Crystal  Symmetry  Case  Theory  Result
c-silicon  -  aluminum–nickel complex (Al_Si–Ni_i)  HSE06 hybrid DFT  E(0/−1) - E_VBM 0.68 eV; E_CBM - E(0/−1) 0.46 eV
olivine-type Mn2SiSe4  -  at 600 kelvin  r2SCAN meta-GGA  cubic anharmonic force as a percentage of the harmonic force at classical thermal displacements 27; 4ph percentage of the scattering rate of heat-carrying modes 13; 100 × κC/(κP + κC) 31
gallium(III) telluride (Ga2Te3)  Cc  at 600 kelvin  r2SCAN+rVV10  phonon thermal conductivity 1.5 W m⁻¹ K⁻¹; κL (isotopically pure) 1.5 W m⁻¹ K⁻¹; lattice thermal conductivity of a polycrystal with 100 nm grains 1.1 W m⁻¹ K⁻¹; lattice thermal diffusivity 1.2 mm²/s; volumetric heat capacity at constant volume 1.32 MJ/(m³ K); anharmonic linewidth/frequency (heat-capacity-weighted, %) 2.7
Y3Pd2Si3  Cmcm  -  r2SCAN meta-GGA  44 component of the elastic stiffness tensor in Voigt notation 63.1 GPa; 55 component of the elastic stiffness tensor in Voigt notation 65.0 GPa; 66 component of the elastic stiffness tensor in Voigt notation 69.8 GPa
Au2RuSn  P4/mmm  -  r2SCAN meta-GGA  magnetic moment 0.00 μB/atom
orthorhombic magnesium tin nitride  -  magnesium vacancy defect  r2SCAN with HSE06 band edges  number of singly occupied orbitals in the +2 charge state 0.00; number of singly occupied orbitals in the 0 charge state 0.00; number of singly occupied orbitals in the -1 charge state 1; number of singly occupied orbitals in the -2 charge state 0.00
Na3AuIn2  Fd-3m  -  r2SCAN meta-GGA  real part of the dielectric constant at a wavelength of 633 nm -9.8; optical dielectric constant (imaginary part, 633 nm) 14
LaPd2Ag  Pmmn  -  r2SCAN meta-GGA  EFG tensor eigenvalue Vzz for La -7.25 ×10²¹ V/m²; asymmetry parameter η of the La EFG tensor 0.04; magnitude of the La quadrupole coupling constant 36.1 MHz; max. NQR freq. (La) 7.73 MHz; EFG tensor eigenvalue Vzz for Pd 7.27 ×10²¹ V/m²; asymmetry parameter η of the Pd EFG tensor 0.35